Simulation summary

Within r²SCAN, D019 YAl3 (P63/mmc) is found to have a real part of the dielectric constant at a wavelength of 633 nm of 6.1 and an imaginary part of the dielectric function at 633 nm of 29.

AgRh3Mg4 (I4/mmm) was studied in r²SCAN, where its real part of the dielectric constant at a wavelength of 633 nm equals -8.8 and its imaginary part of the dielectric function at 633 nm equals 16.

Within r²SCAN+rVV10, Ba3Ge2Sb2 (Immm) is found to have a real part of the dielectric constant at a wavelength of 633 nm of 4.7 and an imaginary part of the dielectric function at 633 nm of 7.3.

SnRh2Ce (Amm2) was studied in r²SCAN, where its real part of the dielectric constant at a wavelength of 633 nm equals 13 and its imaginary part of the dielectric function at 633 nm equals 29.

Within r²SCAN+rVV10, YLaAsS (R3m) is found to have a real part of the dielectric constant at a wavelength of 633 nm of 4.6 and an imaginary part of the dielectric function at 633 nm of 1.3.

Ta3ZrCa4N8 (R-3m) was studied in r²SCAN, where its real part of the dielectric constant at a wavelength of 633 nm equals 3.6 and its imaginary part of the dielectric function at 633 nm equals 2.4.

Within r²SCAN, Zr2Nb2Au (I4/mmm) is found to have a real part of the dielectric constant at a wavelength of 633 nm of -6.5 and an imaginary part of the dielectric function at 633 nm of 27.

Within r²SCAN, Ca2In9Ga (P4/mmm) is found to have a real part of the dielectric constant at a wavelength of 633 nm of -35 and an imaginary part of the dielectric function at 633 nm of 17.